Calculated properties

Crystal & Space group & Theory & Remark & Net moment [μB per formula unit] \\
\hline
WMoO$_6$ & P$\bar{1}$ & r2SCAN+rVV10 & - & 0.00 \\
Re$_8$Al$_7$Si$_9$ & P4mm & DFT-r2SCAN & - & 0.00 \\
Zr3Ru4SnTe2 & P3m1 & DFT-r2SCAN & - & 0.00 \\
Ti$_2$SnAs & P$\bar{6}$m2 & DFT-PBEsol & - & 0.00 \\
GaSiSe$_3$ & R$\bar{3}$ & rev-vdW-DF2 & - & 0.00 \\
Mo$_6$CoAg & Pm$\bar{3}$ & DFT-PBEsol & another spin order may be lower & 1.16 \\
Sr$_4$AgSn$_3$ & Pmm2 & DFT-r2SCAN & - & 0.7 \\
Sr$_2$TiGeO$_6$ & P4/mmm & r2SCAN+rVV10 & - & 0.00 \\
CoCu & P$\bar{6}$m2 & DFT (LDA) & - & 1.45 \\
Sc$_2$Ti$_4$O$_{11}$ & C2/c & DFT-r2SCAN & - & 0.00 \\
CuTa2O6 & Cmmm & DFT-HSE06 & another spin order may be lower & 1.00 \\
Na$_4$AgPu$_3$S$_8$ & R$\bar{3}$m & DFT-r2SCAN & - & 13.00 \\
V$_2$Ag$_5$Au$_3$ & Amm2 & DFT-HSE06 & another spin order may be lower & 5.76 \\
Ca3NiO4 & Pm-3m & DFT-PBE & - & 0.00 \\
Tl$_2$MgSiSe$_4$ & C2 & r2SCAN+rVV10 & - & 0.00 \\
Hg2SnSiP4 & I-4 & r2SCANh & - & 0.00 \\